DFT results

ZrMo3CN3 in #156
functional: PBEsol+DMFT
Sommerfeld parameter γ: 7.840 mJ/(mol K²)

YCo2Ge2 in #129
functional: PBEsol+DMFT
Sommerfeld parameter γ: 12.330 mJ/(mol K²)